Computed values

Task: estimate the DFT-r2SCAN result for KGaP2S7 [C2].
Answer: energy above hull 28 meV/atom, cohesive energy 3.45 eV/atom and density 2.46 g/cm³

Task: estimate the DFT-r2SCAN result for KZr(HPO4)(PO4) [P2/c].
Answer: energy above hull 5 meV/atom, cohesive energy 5.61 eV/atom and density 2.83 g/cm³

Task: estimate the r2SCAN+rVV10 result for C6H8CdClO3P [C2/c].
Answer: energy above hull 132 meV/atom, cohesive energy 4.59 eV/atom and density 2.39 g/cm³

Task: estimate the r2SCAN+U result for T′-Nd2CuO4 [I4/mmm] (remark: 4f levels left out).
Answer: energy above hull 0.0 meV/atom, density 7.21 g/cm³ and net moment without 4f moments 0.00 μB per formula unit
Measurements on Nd2CuO4 (I4/mmm) find a density of 7.3 g/cm³ (tetragonal).